Within DFT (r2SCAN), CaGeS2 (space group Pmc21) (remark: signs depend on the cell's orientation) is found to have a linear electrooptic coefficient r33 (electronic only) of 1.03 pm/V, a linear electrooptic coefficient r51 (electronic only) of 2.59 pm/V, a linear electrooptic coefficient r23 (electronic only) of 0.67 pm/V, a linear electrooptic coefficient r42 (electronic only) of 0.82 pm/V and a linear electrooptic coefficient r13 (electronic only) of 1.60 pm/V.
Within DFT (r2SCAN), Na2ZnGeO4 (space group Pc) (remark: signs depend on the cell's orientation) is found to have a linear electrooptic coefficient r11 (electronic only) of 0.33 pm/V, a linear electrooptic coefficient r31 (electronic only) of -0.08 pm/V, a linear electrooptic coefficient r53 (electronic only) of -0.08 pm/V, a linear electrooptic coefficient r62 (electronic only) of 0.06 pm/V, a linear electrooptic coefficient r13 (electronic only) of -0.12 pm/V and a linear electrooptic coefficient r42 (electronic only) of 0.15 pm/V.
ordered WSe1.5S0.5 (space group P-6m2) was studied in r2SCAN and r2SCAN+rVV10 (remark: signs depend on the cell's orientation), where its linear electrooptic coefficient r22 (electronic only) equals 0.17 pm/V.
Within r2SCAN and r2SCAN+U, CoInTeO6 (space group P312) (remark: signs depend on the cell's orientation) is found to have a linear electrooptic coefficient r22 (electronic only) of 0.87 pm/V and a linear electrooptic coefficient r41 (electronic only) of 0.00 pm/V.
CuAlSnSe4 (space group I-4) was studied in r2SCAN and r2SCAN+rVV10 (remark: signs depend on the cell's orientation), where its linear electrooptic coefficient r41 (electronic only) equals -4.60 pm/V, its linear electrooptic coefficient r63 (electronic only) equals -4.88 pm/V, its linear electrooptic coefficient r51 (electronic only) equals -1.32 pm/V and its linear electrooptic coefficient r13 (electronic only) equals -1.40 pm/V.
cubic GaP was studied in DFT (r2SCAN) (remark: signs depend on the cell's orientation), where its linear electrooptic coefficient r41 (electronic only) equals -1.92 pm/V.
Lu5Y3O12 (space group I212121) was studied in DFT (r2SCAN) (remark: signs depend on the cell's orientation), where its linear electrooptic coefficient r41 (electronic only) equals -0.04 pm/V, its linear electrooptic coefficient r63 (electronic only) equals -0.04 pm/V and its linear electrooptic coefficient r52 (electronic only) equals -0.04 pm/V.
BeO (space group F-43m) was studied in DFT (r2SCAN) (remark: signs depend on the cell's orientation), where its linear electrooptic coefficient r41 (electronic only) equals -0.08 pm/V.
C2H3InO5 (space group I-42d) was studied in r2SCAN and r2SCAN+rVV10 (remark: signs depend on the cell's orientation), where its linear electrooptic coefficient r41 (electronic only) equals -0.06 pm/V and its linear electrooptic coefficient r63 (electronic only) equals -0.06 pm/V.
Within r2SCAN and r2SCAN+rVV10, Zn3Te2Se (space group Cc) (remark: signs depend on the cell's orientation) is found to have a linear electrooptic coefficient r33 (electronic only) of 3.49 pm/V, a linear electrooptic coefficient r21 (electronic only) of 2.45 pm/V, a linear electrooptic coefficient r62 (electronic only) of 2.44 pm/V, a linear electrooptic coefficient r11 (electronic only) of -2.42 pm/V, a linear electrooptic coefficient r42 (electronic only) of -1.73 pm/V and a linear electrooptic coefficient r51 (electronic only) of -1.71 pm/V.
BaSnTeO6 (space group P312) was studied in DFT (r2SCAN) (remark: signs depend on the cell's orientation), where its linear electrooptic coefficient r41 (electronic only) equals 0.00 pm/V and its linear electrooptic coefficient r22 (electronic only) equals -0.13 pm/V.
ZnO (space group P63mc) was studied in DFT (r2SCAN) (remark: signs depend on the cell's orientation), where its linear electrooptic coefficient r33 (electronic only) equals 4.80 pm/V, its linear electrooptic coefficient r13 (electronic only) equals -2.24 pm/V and its linear electrooptic coefficient r51 (electronic only) equals -2.24 pm/V.
Within DFT (r2SCAN), monoclinic Cu2SiS3 (remark: signs depend on the cell's orientation) is found to have a linear electrooptic coefficient r21 (electronic only) of 1.01 pm/V, a linear electrooptic coefficient r62 (electronic only) of 1.02 pm/V, a linear electrooptic coefficient r42 (electronic only) of -1.12 pm/V, a linear electrooptic coefficient r11 (electronic only) of -0.88 pm/V, a linear electrooptic coefficient r23 (electronic only) of -1.16 pm/V and a linear electrooptic coefficient r31 (electronic only) of 0.53 pm/V.
Within DFT (r2SCAN), RbMg(CO3)F (space group P-62m) (remark: signs depend on the cell's orientation) is found to have a linear electrooptic coefficient r11 (electronic only) of 0.51 pm/V.
Within DFT (r2SCAN), Ca4Hf4O11 (space group Pm) (remark: signs depend on the cell's orientation) is found to have a linear electrooptic coefficient r31 (electronic only) of 1.22 pm/V, a linear electrooptic coefficient r53 (electronic only) of 1.24 pm/V, a linear electrooptic coefficient r11 (electronic only) of -1.58 pm/V, a linear electrooptic coefficient r51 (electronic only) of 1.21 pm/V, a linear electrooptic coefficient r13 (electronic only) of 1.31 pm/V and a linear electrooptic coefficient r42 (electronic only) of 0.63 pm/V.
La3Ga5SiO14 (space group P3) was studied in DFT (r2SCAN) (remark: signs depend on the cell's orientation), where its linear electrooptic coefficient r13 (electronic only) equals 0.13 pm/V, its linear electrooptic coefficient r33 (electronic only) equals -0.34 pm/V, its linear electrooptic coefficient r11 (electronic only) equals 0.59 pm/V, its linear electrooptic coefficient r41 (electronic only) equals 0.00 pm/V, its linear electrooptic coefficient r22 (electronic only) equals 0.17 pm/V and its linear electrooptic coefficient r51 (electronic only) equals 0.12 pm/V.
Ca8N4S (space group F-43m) was studied in DFT (r2SCAN) (remark: signs depend on the cell's orientation), where its linear electrooptic coefficient r41 (electronic only) equals 1.66 pm/V.
Mg3InGaO6 (space group R3m) was studied in DFT (r2SCAN) (remark: signs depend on the cell's orientation), where its linear electrooptic coefficient r33 (electronic only) equals 0.26 pm/V, its linear electrooptic coefficient r22 (electronic only) equals 0.07 pm/V, its linear electrooptic coefficient r51 (electronic only) equals -0.03 pm/V and its linear electrooptic coefficient r13 (electronic only) equals -0.03 pm/V.